r2SCAN gives Cu2YLa2 (P4/mbm) a Vzz at the Cu nucleus of 5.52 ×10²¹ V/m², a copper electric field gradient (EFG) asymmetry parameter of 0.11, an absolute value of eQV_zz/h at the copper nucleus of 29.3 MHz and a highest Cu NQR frequency of 14.7 MHz. r2SCAN gives InAu11Ba (C2/m) a Vzz at the Ba nucleus of -0.81 ×10²¹ V/m², a barium electric field gradient (EFG) asymmetry parameter of 0.65, an absolute value of eQV_zz/h at the barium nucleus of 4.62 MHz, a highest Ba NQR frequency of 2.47 MHz, a Vzz at the In nucleus of -9.39 ×10²¹ V/m² and an indium electric field gradient (EFG) asymmetry parameter of 0.33. r2SCAN+U predicts that CrCu2Tl3F9 (C2/m) has a Vzz at the Cu nucleus of -10.5 ×10²¹ V/m², a copper electric field gradient (EFG) asymmetry parameter of 0.01, an absolute value of eQV_zz/h at the copper nucleus of 55.7 MHz, a highest Cu NQR frequency of 27.8 MHz, a Vzz at the Cr nucleus of -2.20 ×10²¹ V/m² and a chromium electric field gradient (EFG) asymmetry parameter of 0.03. r2SCAN predicts that RuNa2H2F8 (C2/m) has a Vzz at the Na nucleus of 0.33 ×10²¹ V/m², a sodium electric field gradient (EFG) asymmetry parameter of 0.93, an absolute value of eQV_zz/h at the sodium nucleus of 0.818 MHz, a highest Na NQR frequency of 0.464 MHz, a Vzz at the Ru nucleus of 22.5 ×10²¹ V/m² and a ruthenium electric field gradient (EFG) asymmetry parameter of 0.41. r2SCAN+rVV10 gives TcCuCsBr6 (P312) a Vzz at the Cs nucleus of -7.45 ×10²¹ V/m², a cesium electric field gradient (EFG) asymmetry parameter of 0.01, an absolute value of eQV_zz/h at the cesium nucleus of 0.618 MHz, a highest Cs NQR frequency of 0.132 MHz, a Vzz at the Cu nucleus of 0.90 ×10²¹ V/m² and a copper electric field gradient (EFG) asymmetry parameter of 0.01. r2SCAN predicts that RuZr2B6 (Pbam) has a Vzz at the Ru nucleus of -2.86 ×10²¹ V/m², a ruthenium electric field gradient (EFG) asymmetry parameter of 0.09, an absolute value of eQV_zz/h at the ruthenium nucleus of 31.8 MHz and a highest Ru NQR frequency of 9.53 MHz. r2SCAN+U+rVV10 gives NiAgBr4 (P2/m) a Vzz at the Ag nucleus of -1.32 ×10²¹ V/m², a silver electric field gradient (EFG) asymmetry parameter of 0.50, a Vzz at the Ni nucleus of -0.39 ×10²¹ V/m², a nickel electric field gradient (EFG) asymmetry parameter of 0.99, an absolute value of eQV_zz/h at the nickel nucleus of 1.54 MHz and a highest Ni NQR frequency of 0.887 MHz. r2SCAN gives MnMgP (P4/nmm) a Vzz at the Mg nucleus of -1.52 ×10²¹ V/m², a magnesium electric field gradient (EFG) asymmetry parameter of 0.10, an absolute value of eQV_zz/h at the magnesium nucleus of 7.33 MHz, a highest Mg NQR frequency of 2.19 MHz, a Vzz at the Mn nucleus of 2.57 ×10²¹ V/m² and a manganese electric field gradient (EFG) asymmetry parameter of 0.26. r2SCAN+U predicts that CaCoF5 (P21/c) has a Vzz at the Ca nucleus of -1.55 ×10²¹ V/m², a calcium electric field gradient (EFG) asymmetry parameter of 0.99, an absolute value of eQV_zz/h at the calcium nucleus of 1.53 MHz, a highest Ca NQR frequency of 0.293 MHz, a Vzz at the Co nucleus of 20.6 ×10²¹ V/m² and a cobalt electric field gradient (EFG) asymmetry parameter of 0.48. r2SCAN+U predicts that MnSr2Ge2O7 (P-421m) has a Vzz at the Sr nucleus of -6.97 ×10²¹ V/m², a strontium electric field gradient (EFG) asymmetry parameter of 0.35, an absolute value of eQV_zz/h at the strontium nucleus of 51.4 MHz, a highest Sr NQR frequency of 8.48 MHz, a Vzz at the Mn nucleus of 1.81 ×10²¹ V/m² and a manganese electric field gradient (EFG) asymmetry parameter of 0.00. r2SCAN gives GaCoMg2Sr (P4/mmm) a Vzz at the Sr nucleus of -1.00 ×10²¹ V/m², a strontium electric field gradient (EFG) asymmetry parameter of 0.00, an absolute value of eQV_zz/h at the strontium nucleus of 7.41 MHz, a highest Sr NQR frequency of 1.24 MHz, a Vzz at the Mg nucleus of -3.17 ×10²¹ V/m² and a magnesium electric field gradient (EFG) asymmetry parameter of 0.41. r2SCAN gives LaCuAg2 (C2/c) a Vzz at the La nucleus of -6.94 ×10²¹ V/m², a lanthanum electric field gradient (EFG) asymmetry parameter of 0.42, an absolute value of eQV_zz/h at the lanthanum nucleus of 34.6 MHz, a highest La NQR frequency of 7.27 MHz, a Vzz at the Cu nucleus of 7.28 ×10²¹ V/m² and a copper electric field gradient (EFG) asymmetry parameter of 0.13. r2SCAN+U gives MnZn2SrF8 (I-4) a Vzz at the Sr nucleus of -2.14 ×10²¹ V/m², a strontium electric field gradient (EFG) asymmetry parameter of 0.00, an absolute value of eQV_zz/h at the strontium nucleus of 15.8 MHz, a highest Sr NQR frequency of 2.63 MHz, a Vzz at the Mn nucleus of 0.051 ×10²¹ V/m² and a manganese electric field gradient (EFG) asymmetry parameter of 0.00. r2SCAN gives PtGeTe (Pbca) a Vzz at the Ge nucleus of 11.8 ×10²¹ V/m², a germanium electric field gradient (EFG) asymmetry parameter of 0.34, an absolute value of eQV_zz/h at the germanium nucleus of 56.1 MHz, a highest Ge NQR frequency of 9.27 MHz, a Vzz at the Te nucleus of 6.28 ×10²¹ V/m² and a tellurium electric field gradient (EFG) asymmetry parameter of 0.58. r2SCAN+rVV10 gives PtS2 (R-3m) a Vzz at the S nucleus of -6.01 ×10²¹ V/m², a sulfur electric field gradient (EFG) asymmetry parameter of 0.00, an absolute value of eQV_zz/h at the sulfur nucleus of 10.1 MHz and a highest S NQR frequency of 5.04 MHz. r2SCAN+rVV10 predicts that CsC3N3Se3 (C2/c) has a Vzz at the Cs nucleus of -7.45 ×10²¹ V/m², a cesium electric field gradient (EFG) asymmetry parameter of 0.62, an absolute value of eQV_zz/h at the cesium nucleus of 0.618 MHz and a highest Cs NQR frequency of 0.127 MHz. r2SCAN predicts that PtMgSc2 (P4/mmm) has a Vzz at the Sc nucleus of 1.04 ×10²¹ V/m², a scandium electric field gradient (EFG) asymmetry parameter of 0.00, an absolute value of eQV_zz/h at the scandium nucleus of 5.52 MHz, a highest Sc NQR frequency of 1.18 MHz, a Vzz at the Mg nucleus of 0.89 ×10²¹ V/m² and a magnesium electric field gradient (EFG) asymmetry parameter of 0.00. r2SCAN+rVV10 gives C10H22Cl6Ga2Se2 (P-1) a Vzz at the Ga nucleus of 3.14 ×10²¹ V/m², a gallium electric field gradient (EFG) asymmetry parameter of 0.65, an absolute value of eQV_zz/h at the gallium nucleus of 13.0 MHz, a highest Ga NQR frequency of 6.92 MHz, a Vzz at the Se nucleus of -31.0 ×10²¹ V/m² and a selenium electric field gradient (EFG) asymmetry parameter of 0.71. r2SCAN+rVV10 predicts that BaAg2Te2 (P-1) has a Vzz at the Ba nucleus of 3.14 ×10²¹ V/m², a barium electric field gradient (EFG) asymmetry parameter of 0.22, an absolute value of eQV_zz/h at the barium nucleus of 17.9 MHz and a highest Ba NQR frequency of 9.05 MHz. r2SCAN predicts that In3Ba4Ge (Pmm2) has a Vzz at the Ge nucleus of -8.40 ×10²¹ V/m², a germanium electric field gradient (EFG) asymmetry parameter of 0.91, an absolute value of eQV_zz/h at the germanium nucleus of 39.8 MHz and a highest Ge NQR frequency of 6.18 MHz. r2SCAN gives In3Pd2NiMg3 (P-62m) a Vzz at the Mg nucleus of -0.65 ×10²¹ V/m², a magnesium electric field gradient (EFG) asymmetry parameter of 0.76, an absolute value of eQV_zz/h at the magnesium nucleus of 3.10 MHz, a highest Mg NQR frequency of 0.854 MHz, a Vzz at the Ni nucleus of 2.27 ×10²¹ V/m² and a nickel electric field gradient (EFG) asymmetry parameter of 0.00. r2SCAN+rVV10 gives ZrTl2RbI8 (P-1) a Vzz at the Rb nucleus of -1.05 ×10²¹ V/m², a rubidium electric field gradient (EFG) asymmetry parameter of 0.17, an absolute value of eQV_zz/h at the rubidium nucleus of 3.39 MHz, a highest Rb NQR frequency of 1.70 MHz, a Vzz at the Tl nucleus of -11.3 ×10²¹ V/m² and a thallium electric field gradient (EFG) asymmetry parameter of 0.45. r2SCAN+rVV10 gives RhY4Cl5 (C2/m) a Vzz at the Rh nucleus of 10.7 ×10²¹ V/m² and a rhodium electric field gradient (EFG) asymmetry parameter of 0.40. r2SCAN gives La3Mg2Zn (P4/mmm) a Vzz at the Mg nucleus of 0.15 ×10²¹ V/m², a magnesium electric field gradient (EFG) asymmetry parameter of 0.00, an absolute value of eQV_zz/h at the magnesium nucleus of 0.738 MHz, a highest Mg NQR frequency of 0.221 MHz, a Vzz at the Zn nucleus of -0.15 ×10²¹ V/m² and a zinc electric field gradient (EFG) asymmetry parameter of 0.00. r2SCAN predicts that Rh3Fe2Sr (P6/mmm) has a Vzz at the Rh nucleus of -4.27 ×10²¹ V/m² and a rhodium electric field gradient (EFG) asymmetry parameter of 0.90. r2SCAN gives Sc6SbO12 (R-3) a Vzz at the Sc nucleus of -3.47 ×10²¹ V/m², a scandium electric field gradient (EFG) asymmetry parameter of 0.91, an absolute value of eQV_zz/h at the scandium nucleus of 18.5 MHz, a highest Sc NQR frequency of 3.60 MHz, a Vzz at the Sb nucleus of 5.86 ×10²¹ V/m² and an antimony electric field gradient (EFG) asymmetry parameter of 0.00. r2SCAN gives Mo6ZrS8 (R-3) a Vzz at the Zr nucleus of -15.2 ×10²¹ V/m², a zirconium electric field gradient (EFG) asymmetry parameter of 0.00, an absolute value of eQV_zz/h at the zirconium nucleus of 64.6 MHz, a highest Zr NQR frequency of 19.4 MHz, a Vzz at the Mo nucleus of 4.39 ×10²¹ V/m² and a molybdenum electric field gradient (EFG) asymmetry parameter of 0.38. r2SCAN+rVV10 predicts that SnRbSb (R3m) has a Vzz at the Sb nucleus of -13.4 ×10²¹ V/m², an antimony electric field gradient (EFG) asymmetry parameter of 0.00, an absolute value of eQV_zz/h at the antimony nucleus of 176 MHz and a highest Sb NQR frequency of 52.8 MHz. r2SCAN+rVV10 predicts that Sr7Sb3O2 (I4/mmm) has a Vzz at the O nucleus of 1.99 ×10²¹ V/m², an oxygen electric field gradient (EFG) asymmetry parameter of 0.00, an absolute value of eQV_zz/h at the oxygen nucleus of 1.23 MHz and a highest O NQR frequency of 0.370 MHz. r2SCAN predicts that BiNa5O5 (C2/m) has a Vzz at the Bi nucleus of 46.5 ×10²¹ V/m², a bismuth electric field gradient (EFG) asymmetry parameter of 0.16, an absolute value of eQV_zz/h at the bismuth nucleus of 475 MHz and a highest Bi NQR frequency of 79.0 MHz. r2SCAN gives OsMgAcO6 (P312) a Vzz at the Mg nucleus of 0.23 ×10²¹ V/m², a magnesium electric field gradient (EFG) asymmetry parameter of 0.00, an absolute value of eQV_zz/h at the magnesium nucleus of 1.13 MHz, a highest Mg NQR frequency of 0.339 MHz, a Vzz at the Ac nucleus of -9.04 ×10²¹ V/m² and an actinium electric field gradient (EFG) asymmetry parameter of 0.00. r2SCAN+U gives MgMn2O9P2 (Pnma) a Vzz at the Mg nucleus of 0.75 ×10²¹ V/m², a magnesium electric field gradient (EFG) asymmetry parameter of 0.07, an absolute value of eQV_zz/h at the magnesium nucleus of 3.62 MHz and a highest Mg NQR frequency of 1.08 MHz.